DFT results

formula, symmetry, case, theory, result, experiment
lead hexafluorosilicate, "P2/c, No. 13", (110) slab, r2SCAN+rVV10, surface energy 0.48 J m-2, -
silicon, "Imma, No. 74", -, DFT-r2SCAN, energy above the convex hull 78 meV/atom; cohesive energy 4.59 eV atom⁻¹; density 2.25 g cm⁻³, "Si (Fd-3m): cohesive energy = 450 kJ/mol, or 4.66 eV per atom (heat of vaporisation); Si (phase not stated): density = 2.33 g/cm³ (77 K)"
tellurium disulfide, "C2, No. 5", at T = 300 K, r2SCAN+rVV10, median vg of heat-carrying phonons along the κ_max direction 1.8 km s⁻¹; median relaxation time of heat-carrying phonons along the highest-κ direction 7.2 ps, -
Mo₂Cs₃O₇Br, "P6₃/mmc, No. 194", -, "Meep, on r2SCAN with the gap of HSE06", efficiency η of a metalens zone (λ = 532 nm) 19.2 %, -
CeSrBr₆, "C2/c, No. 15", -, r2SCAN+rVV10, "hole band mass in a direction inclined at 12° to [001] 2.1 m_e; mh at 12° to the (100) plane normal 12 m_e; b-axis hole mass mh,b 23 m_e", -
YAlO3, R-3c, "+2.4% biaxial strain in the (0001) plane, other dimensions held", DFT-HSE06, average nearest-neighbor distance ⟨dNN⟩ 1.991 angstrom; d_min(Al–first shell) 1.923 angstrom; longest center-to-vertex distance in the Al coordination polyhedron 1.923 angstrom, -
AuNiLa, "C2/m, No. 12", -, DFT-r2SCAN, volume-normalised absorption cross-section of a small spherical particle in water over 400–700 nm 19 μm²/μm³; volume-normalised absorption cross-section of a small spherical particle in water over 700–1350 nm 5.4 μm²/μm³, -
Al₃Mn₄V, "P4/mmm, No. 123", -, DFT-r2SCAN, real part of the dielectric function at 633 nm 2.7; imaginary dielectric function ε2(633 nm) 19, -
In₂Ag₂Te₃S, "C2, No. 5", -, r2SCAN+rVV10, "lattice thermal conductivity along the most conductive direction at room temperature (BTE, r2SCAN) 0.93 W/m-K", -
ZnCd₅S₅Se, "Cm, No. 8", -, PET-OMat-S+D3(BJ) (machine-learned potential), bulk modulus K 59 GPa, -
KLaP2S6, P21/c, at 300 K, DFT-r2SCAN, median mean free path (MFP) of heat-conducting phonons 22 nm; thermal-conductivity-weighted median phonon group velocity 2.1 km s⁻¹; median lifetime of heat-carrying phonons 9.3 ps, -
RuNi₆V₂, "C2/m, No. 12", -, DFT-r2SCAN, V/N 11.3 Å³/atom, -
Ga₃In₂Mg₈, "Cmmm, No. 65", -, DFT-r2SCAN, 450 nm reflectance 71 %; 550 nm reflectance 67 %; 633 nm reflectance 67 %; 650 nm reflectance 67 %, -
wurtz-stannite CdCu₂SiSe₄, -, conduction electrons, HSE06 with spin–orbit coupling, thermopower at 600 K for a doping level of 1e+18 cm⁻³ -338 μV/K; thermopower at 600 K for a doping level of 1e+19 cm⁻³ -158 μV/K; thermopower at 600 K for a doping level of 1e+20 cm⁻³ -50 μV/K, -
CaMgO₂, "R3m, No. 160", 4 GPa, AM05, lowest optical-branch frequency at the BZ center (negative for an imaginary mode) 104.7 cm^-1; average electronic part of the relative permittivity 3.265; direction-averaged n(0) 1.807; Δn (ne − no) -0.046, -
TlSe-type thallium indium diselenide, -, -, r2SCAN+rVV10, average QTAIM charge of Tl 0.57 e; average QTAIM charge of In 1.12 e; average QTAIM charge of Se -0.85 e, -